First-principles data

At the r2SCAN+U level, Ca2GdMoO6 in P2_1/c, no. 14 shows a mean spins with what they induce (Gd) of 7 μB and a mean spins with what they induce (Mo) of 1 μB.
At the r2SCAN+rVV10 level, C12H6MnN2O4 in C2/c, no. 15 shows a mean spins with what they induce (Mn) of 5 μB.